Simulation summary

BaV2SiO8 (P-3), at 300 K; r²SCAN; third- to second-order force ratio F3/F2 in percent at classical thermal displacements: 13; Γ_4ph as a percentage of Γ_total for heat-carrying phonons: 13; Wigner coherence term as a percentage of total κL: 13
YbFeB4 (Pbam); r²SCAN; shear modulus: 194 GPa; E-modulus: 437 GPa; Poisson's ratio (μ): 0.13; density: 8.21 g cm⁻³; K: 192 GPa; universal anisotropy index A^U: 0.13